Calculated properties

When F6 Ga1 Y1 [Fm$\bar{3}$m] is calculated with PET-MAD-S 1.6 (machine-learned potential) (remark: without LO-TO splitting), the top zone-centre optical mode is 642 cm⁻¹.
When the 237Np nuclear gamma resonance (NGR) spectrum of Cs2 Li1 Np2 S6 [C2/m] is calculated with r2SCAN+rVV10, the isomeric shift of Np referred to NpAl$_2$ is -13 mm/s.